Calculated properties

When SrPd3O4 (space group Pm-3n) is calculated with r²SCAN with spin–orbit coupling (remark: The undoped crystal's own electrons and holes change the coefficient by 10 μV/K or more up to 10²⁰ per cm³ at 300 K, up to 10²¹ at 600 K and up to 10²¹ at 900 K, and the second set's often at heavier doping and lower temperature too. Those values, of which some even have their sign reversed, hang on the overlap, and on giving electrons and holes the same relaxation time. r2SCAN can close a real gap), the undoped Seebeck coefficient with scattering by density of states (300 K) is 4 μV/K, the undoped Seebeck coefficient with scattering by density of states (600 K) is -46 μV/K and the undoped Seebeck coefficient with scattering by density of states (900 K) is -63 μV/K.
We ran HSE06 on CuZn2GaTe4 (space group I-42m) and found that its birefringence at 248 nm on HSE06's bands is 0.127 and its refractive index at 248 nm on HSE06's bands is 3.14.
When CuNi9O10 (space group P-1) (evaluated at temperature T = 600 K) is calculated with r²SCAN+U, the lattice thermal conductivity within one 100 nm grain (a) is 5.2 W/(m K), the lattice thermal conductivity within one 100 nm grain (b) is 4.8 W/(m K) and the lattice thermal conductivity within one 100 nm grain (c) is 4.7 W/(m K).
When ZrNI on HfS2 is calculated with r²SCAN+rVV10, the binding energy is 14.50 meV/Å², the spacing is 3.561 Å and the interface dipole is -0.09 eV.
We ran PBEsol+DMFT on TiTaAuC (space group R3m) and found that its largest lasting moment of a d shell in the paramagnet is 0.062 μB, its largest instantaneous moment of a d shell is 1.564 μB and its mass enhancement of the quasiparticles is 1.071.
We ran r²SCAN shifted to the HSE06 gap with spin–orbit coupling on RbPbYCl6 (space group P-31c) and found that its refractive index at 589 nm (across c) is 1.81 and its refractive index at 589 nm (along c) is 1.75.
When YNi3Sn2 (space group P-62m) is calculated with r2SCAN, the electrons per atom (filled shells, Y 4d) is 2.1, the band centre from the Fermi level (filled shells, Y 4d) is -2.65 eV, the electrons per atom (filled shells, Ni 3d) is 8.9, the band centre from the Fermi level (filled shells, Ni 3d) is -1.87 eV, the electrons per atom (filled shells, Sn 5s) is 1.4 and the band centre from the Fermi level (filled shells, Sn 5s) is -8.28 eV.
We ran r2SCAN on Ba4LaZr3O12 (space group Im-3m) and found that its bulk modulus is 130 GPa.